Simulation summary

r2SCAN, harmonic, at constant volume run on yttrium copper antimonide YCuSb2 in P4/nmm finished: r²SCAN-calculated harmonic lattice heat capacity Cv at 298 K = 96.8 J/(mol K)
PBEsol+DMFT run on TiGeAs in I4mm finished: electronic specific-heat coefficient γ = 2.784 mJ/(mol K²)
r2SCAN meta-GGA run on nickel cobalt sulfide NiCo4S8 in F-43m finished: convex hull distance ΔE_hull = 52 meV atom⁻¹, cohesive energy Ec = 4.08 eV/atom, density of states at the Fermi level = 0.43 per eV per atom, band value of the electronic specific heat coefficient = 13.1 mJ/(mol K²), crystallographic density Dx = 4.53 g/cm3
a learned potential, harmonic, at constant volume, without any electrons' part, on a structure that the potential relaxed and DFT didn't run on calcium pyrovanadate (Ca2V2O7) in Ima2 finished: harmonic vibrational heat capacity at T = 298 K using a machine-learning force field (MLFF) = 205 J/(mol K); vs experiment: Ca2V2O7 (P-1): heat capacity 50.08 cal/(mol K) (298 K)
PBEsol+DMFT run on Zr3Ti3AgIn in R3 finished: electronic specific-heat coefficient γ = 25.280 mJ/(mol K²)
r2SCAN meta-GGA run on Pt6CuZn5 intermetallic in Immm finished: convex hull distance ΔE_hull = 0.0 meV atom⁻¹, cohesive energy Ec = 4.35 eV/atom, density of states at the Fermi level = 0.23 per eV per atom, band value of the electronic specific heat coefficient = 6.6 mJ/(mol K²), crystallographic density Dx = 15.41 g/cm3, formation energy E_f calculated with spin–orbit coupling (SOC) = -0.536 eV/atom
r2SCAN meta-GGA run on Ga2AlNAs2 in Cm finished: wavenumber of the lowest-lying optical phonon at the Brillouin zone centre (negative if imaginary) = 90.39 cm^-1, orientation-averaged linear thermal expansion coefficient αL(300 K) = 6.585 ppm/K, overall Grueneisen parameter (T = 300 K) = 0.961, heat capacity Cp at room temperature = 128.94 J/(mol K), entropy at 298.15 K = 154.44 J/(mol K)
r2SCAN meta-GGA run on thulium rhodium germanide Tm2Rh3Ge5 in C2/c finished: convex hull distance ΔE_hull = 21 meV atom⁻¹, density of states at the Fermi level = 0.41 per eV per atom, band value of the electronic specific heat coefficient = 9.6 mJ/(mol K²), crystallographic density Dx = 9.63 g/cm3
r2SCAN meta-GGA run on Y4MgAgAl2 intermetallic in R-3m finished: convex hull distance ΔE_hull = 3 meV atom⁻¹, cohesive energy Ec = 3.89 eV/atom, density of states at the Fermi level = 0.73 per eV per atom, band value of the electronic specific heat coefficient = 13.76 mJ/(mol K²), crystallographic density Dx = 4.58 g/cm3
r2SCAN+U run on Sr2GdMoO6 in P21/c finished: heat capacity at 50 K and constant volume = 43 J/(mol K), heat capacity at 100 K and constant volume = 104 J/(mol K), heat capacity at 200 K and constant volume = 175 J/(mol K), heat capacity at 298 K and constant volume = 206 J/(mol K), heat capacity at 600 K and constant volume = 237 J/(mol K), heat capacity at 1000 K and constant volume = 245 J/(mol K)
r2SCAN meta-GGA run on Chevrel-phase CuMo3S4 in P-1 finished: convex hull distance ΔE_hull = 24 meV atom⁻¹, cohesive energy Ec = 4.78 eV/atom, density of states at the Fermi level = 0.61 per eV per atom, band value of the electronic specific heat coefficient = 11.44 mJ/(mol K²), crystallographic density Dx = 5.82 g/cm3; vs experiment: CuMo3S4 (rhombohedral Chevrel phase, R-3): density 5.82 g/cm³
r2SCAN meta-GGA run on Hf2Mn3Fe intermetallic in R-3m finished: convex hull distance ΔE_hull = 72 meV atom⁻¹, cohesive energy Ec = 4.65 eV/atom, density of states at the Fermi level = 0.86 per eV per atom, band value of the electronic specific heat coefficient = 12.12 mJ/(mol K²), crystallographic density Dx = 10.49 g/cm3, formation energy E_f calculated with spin–orbit coupling (SOC) = -0.141 eV/atom
r2SCAN meta-GGA run on Sc4Rh2CuAu in R-3m finished: convex hull distance ΔE_hull = 44 meV atom⁻¹, cohesive energy Ec = 5.07 eV/atom, density of states at the Fermi level = 0.56 per eV per atom, band value of the electronic specific heat coefficient = 10.56 mJ/(mol K²), crystallographic density Dx = 7.72 g/cm3, formation energy E_f calculated with spin–orbit coupling (SOC) = -0.791 eV/atom
PBEsol+DMFT run on AlNi intermetallic in R-3m finished: electronic specific-heat coefficient γ = 2.026 mJ/(mol K²)
PBEsol+DMFT run on Ta2MoS4Se2 in P-6m2, +3% biaxial strain in the (0001) plane, other dimensions held finished: electronic specific-heat coefficient γ = 13.032 mJ/(mol K²)
r2SCAN meta-GGA run on Ta2Mo2C3 in C2/m finished: convex hull distance ΔE_hull = 44 meV atom⁻¹, cohesive energy Ec = 7.55 eV/atom, density of states at the Fermi level = 0.40 per eV per atom, band value of the electronic specific heat coefficient = 6.51 mJ/(mol K²), crystallographic density Dx = 11.74 g/cm3, formation energy E_f calculated with spin–orbit coupling (SOC) = -0.404 eV/atom
r2SCAN meta-GGA run on vanadium copper antimonide V2Cu3Sb4 in P63/mmc finished: convex hull distance ΔE_hull = 37 meV atom⁻¹, cohesive energy Ec = 3.56 eV/atom, density of states at the Fermi level = 0.28 per eV per atom, band value of the electronic specific heat coefficient = 5.94 mJ/(mol K²), crystallographic density Dx = 7.73 g/cm3, formation energy E_f calculated with spin–orbit coupling (SOC) = -0.088 eV/atom
r2SCAN meta-GGA run on Mn12Zn4CN3 in P4/mmm finished: convex hull distance ΔE_hull = 0.0 meV atom⁻¹, cohesive energy Ec = 3.64 eV/atom, density of states at the Fermi level = 0.41 per eV per atom, band value of the electronic specific heat coefficient = 19.4 mJ/(mol K²), crystallographic density Dx = 6.53 g/cm3
PET-OMAD-S (machine-learned potential) run on B2 ScAg in Pm-3m finished: orientation-averaged linear thermal expansion coefficient αL(300 K) = 15.50 ppm/K, overall Grueneisen parameter (T = 300 K) = 1.925, heat capacity Cp at room temperature = 49.32 J/(mol K), entropy at 298.15 K = 80.18 J/(mol K)
r2SCAN meta-GGA run on Sc2MgZr3 intermetallic in Cmcm finished: convex hull distance ΔE_hull = 68 meV atom⁻¹, cohesive energy Ec = 4.43 eV/atom, density of states at the Fermi level = 0.95 per eV per atom, band value of the electronic specific heat coefficient = 13.44 mJ/(mol K²), crystallographic density Dx = 4.54 g/cm3
r2SCAN+rVV10 run on Cs2LiInCl6 in R-3m finished: S_vib(50 K) = 69 J/(mol K), S_vib(100 K) = 168 J/(mol K), S_vib(200 K) = 310 J/(mol K), S_vib(298 K) = 403 J/(mol K), S_vib(600 K) = 573 J/(mol K), S_vib(1000 K) = 700 J/(mol K)
r2SCAN meta-GGA run on strontium hexaboride (SrB6) in Pm-3m finished: convex hull distance ΔE_hull = 0.0 meV atom⁻¹, cohesive energy Ec = 6.09 eV/atom, density of states at the Fermi level = 0.009 per eV per atom, band value of the electronic specific heat coefficient = 0.14 mJ/(mol K²), crystallographic density Dx = 3.44 g/cm3; vs experiment: density 3.42 g/cm³ (X-ray density)
PBEsol+DMFT run on hafnium titanium germanide HfTiGe in I4/mmm finished: electronic specific-heat coefficient γ = 8.343 mJ/(mol K²)
r2SCAN meta-GGA run on Y2VRu3 intermetallic in Cmmm finished: convex hull distance ΔE_hull = 103 meV atom⁻¹, cohesive energy Ec = 5.54 eV/atom, density of states at the Fermi level = 0.32 per eV per atom, band value of the electronic specific heat coefficient = 4.56 mJ/(mol K²), crystallographic density Dx = 8.45 g/cm3